{"formula": "Ti3Mo3Sb2", "sg": "R32", "xc": "PET-OMat-S (machine-learned potential)", "elastic modulus C44 [GPa]": 84.71, "Poisson's ratio from the Hill-averaged bulk and shear moduli": 0.290, "polycrystalline longitudinal elastic wave velocity v_l [km/s]": 5.748, "polycrystalline transverse sound velocity [km/s]": 3.127, "Debye temperature (elastic) [K]": 404.5}
{"formula": "a-SiO2/mostly crystalline HfO2 interface with a 75/25 Ga/Ti mixed-oxide layer", "xc": "r2SCAN with HSE06's opening", "remark": "a learned potential made the glass", "computed E_g(slab) [eV]": 4.525}
{"formula": "CsCuS4", "sg": "P212121, No. 19", "case": "As(S) center, Wyckoff position 4a (0.15, 0.36, 0.85)", "xc": "r2SCAN+rVV10 with HSE06 band edges", "E_ZPL (hole capture, initial charge -1) [eV]": 1.48, "lattice relaxation energy for hole capture by the -1 charge state [eV]": 0.28, "average phonon energy for hole capture in charge state -1 [meV]": 22, "Huang–Rhys factor S (lower bound, hole capture, q = -1)": 12.8, "classical barrier ΔE_b for non-radiative hole capture in the -1 charge state [eV]": 1.28, "E_em (radiative h⁺ capture, initial charge -1) [eV]": 1.20}
{"formula": "InAl3N2As2", "sg": "P3m1, No. 156", "case": "under 10 GPa", "xc": "PET-MAD-S 1.6 (machine-learned potential)", "lowest zone-center optical phonon frequency (negative if imaginary) [cm⁻¹]": 51.22}
{"formula": "Ti6Ga2As", "sg": "P-62m, No. 189", "xc": "r2SCAN", "Fermi-level DOS projected onto Ti 3d orbitals (per eV per Ti atom)": 1.01, "Fermi-level DOS projected onto Ga 4s orbitals (per eV per Ga atom)": 0.014, "Fermi-level DOS projected onto Ga 4p orbitals (per eV per Ga atom)": 0.15, "Fermi-level DOS projected onto As 4s orbitals (per eV per As atom)": 0.020, "Fermi-level DOS projected onto As 4p orbitals (per eV per As atom)": 0.028}
{"formula": "ScZrFe2Ge2C", "sg": "Cm, No. 8", "xc": "r2SCAN", "bulk modulus B [GPa]": 138}
{"formula": "δ-Y2S3", "sg": "P21/m", "xc": "r2SCAN", "frequency of the most intense IR-active phonon [cm⁻¹]": 218, "integrated molar absorption coefficient of the strongest IR band [km/mol]": 548, "sum of infrared (IR) band intensities [km/mol]": 2761, "max. polar LO freq. [cm⁻¹]": 365}
{"formula": "BST50 (BaSrTi2O6)", "sg": "I4mm, No. 107", "case": "(103) face", "xc": "r2SCAN", "surface energy [J/m²]": 1.18}